formula; space group; theory; donor level depth EC − ED (hydrogenic model) [meV]; effective Bohr radius of a hydrogenic donor [angstrom]; effective static dielectric constant seen by a point charge
CaCdO2; Pnma; DFT-r2SCAN; 18.7; 23.4; 16.4